Computed values

Calculations on Al3SbTe3 in Pc, No. 7 with the study of doping limits (r2SCAN+rVV10, against HSE06's band edges) yield an E_F − E_V at the p-type doping limit of 0.22 eV, an E_CBM − E_pin for n-type doping of 0.23 eV and a lower of the two doping limits, each measured into the gap from its band edge of 0.22 eV.
With HSEsol, we obtain for Hf4InC2Sb in P-6m2 a calculated E_g of 0.00 eV.
With r2SCAN+U shifted to the HSE06 gap, we obtain for MgCoF4 in I4_1md, No. 109 a long-wavelength index of refraction of 1.46, an optical dielectric constant of 2.13, a real refractive index (589 nm) of 1.47, an optical anisotropy Δn in the long-wavelength limit of 0.018, a birefringence Δn at 589 nm of 0.018 and a V_d of 87.
Calculations on In-site Mn (MnIn) in In6MoO12 in R-3, No. 148 with HSE06 (remark: further charges may be stable) yield a transition level ε(4+/3+) measured from the VBM of 0.23 eV, a transition level ε(4+/3+) measured down from the CBM of 3.44 eV, a transition level ε(3+/2+) measured from the VBM of 0.50 eV, a transition level ε(3+/2+) measured down from the CBM of 3.17 eV, a transition level ε(2+/+) measured from the VBM of 0.76 eV and a transition level ε(2+/+) measured down from the CBM of 2.91 eV.
Calculations on RbAuSe in Cmcm, No. 63 with r2SCAN+rVV10 yield a hole effective mass along the c axis of 0.54 m_0, an a-axis hole mass m_h,a of 0.96 m_0 and a m_h* along b of 2.9 m_0.
Calculations on CdBeSe2 in Cm, No. 8 with r2SCAN yield a valence-band separation E_v1 − E_v2 of 0.23 eV.
With r2SCAN+rVV10, we obtain for K3Sm2HoTe6 in C2/m, No. 12 a minimum Ho–Te interatomic distance of 3.09 Å, a minimum Sm–Te interatomic distance of 3.14 Å and a minimum K–Te interatomic distance of 3.47 Å.
With r2SCAN, we obtain for Zr2Rh in Pnma a cell volume per atom of 20.3 A^3/atom.
With r2SCAN, we obtain for CoGa in P2_1, No. 4 a resistivity × MFP, worst axis of 53.5 ×10⁻¹⁶ Ω m².
Calculations on a defect pair of Si-site Ge and Si-site Ge (GeSi–GeSi) in beta-Si3N4 with HSE06 (remark: Ge_Si–Ge_Si(-4) has rearranged away from the named sites; Ge_Si–Ge_Si(-4) may not be converged; some electrons of Ge_Si–Ge_Si(-4) may be the host's own) yield a metastable transition level ε(3-/4-) measured from the VBM of 4.66 eV and a metastable transition level ε(3-/4-) measured down from the CBM of 1.11 eV.
Calculations on YPt2In5 in Immm, No. 71 with r2SCAN yield a cell volume per atom of 22.2 A^3/atom.
Calculations on cubic SrNbO3 with LDA (remark: doubtful: it includes the strain energy of another functional's geometry) yield an E_form of -3.24 eV atom⁻¹.